Calculated properties

r²SCAN with spin–orbit coupling gives Ag2PdF6 (P4_2/mnm) (remark: The undoped crystal's own electrons and holes change the coefficient by 10 μV/K or more up to 10¹⁸ per cm³ at 600 K and up to 10²⁰ at 900 K, and the second set's often at heavier doping and lower temperature too. Those values, of which some even have their sign reversed, hang on the gap, and on giving electrons and holes the same relaxation time. r2SCAN usually makes a gap too narrow; The holes are so heavy that they may hop rather than move in bands, which the calculation assumes) an intrinsic electrical conductivity in the a direction divided by the relaxation time at 600 K of 0.0030 ×10¹⁸ per Ω m s, an intrinsic electrical conductivity in the a direction divided by the relaxation time at 900 K of 0.099 ×10¹⁸ per Ω m s, an intrinsic electrical conductivity in the c direction divided by the relaxation time at 600 K of 0.00015 ×10¹⁸ per Ω m s and an intrinsic electrical conductivity in the c direction divided by the relaxation time at 900 K of 0.0055 ×10¹⁸ per Ω m s.
r²SCAN with spin–orbit coupling gives clinosafflorite (cobalt diarsenide) (remark: The undoped crystal's own electrons and holes change the coefficient by 10 μV/K or more up to 10¹⁸ per cm³ at 300 K, up to 10²⁰ at 600 K and up to 10²⁰ at 900 K, and the second set's often at heavier doping and lower temperature too. Those values, of which some even have their sign reversed, hang on the gap, and on giving electrons and holes the same relaxation time. r2SCAN usually makes a gap too narrow. HSE06 gives these bands a gap of 0.28 eV) a relaxation-time-normalized electrical conductivity of the undoped crystal along its most conductive axis at room temperature of 0.051 ×10¹⁸ per Ω m s, a relaxation-time-normalized electrical conductivity of the undoped crystal along its most conductive axis at 600 K of 1.8 ×10¹⁸ per Ω m s, a relaxation-time-normalized electrical conductivity of the undoped crystal along its most conductive axis at 900 K of 7.4 ×10¹⁸ per Ω m s, a σ/τ (no doping, second principal direction, T = 300 K) of 0.027 ×10¹⁸ per Ω m s, a σ/τ (no doping, second principal direction, T = 600 K) of 0.85 ×10¹⁸ per Ω m s and a σ/τ (no doping, second principal direction, T = 900 K) of 3.4 ×10¹⁸ per Ω m s.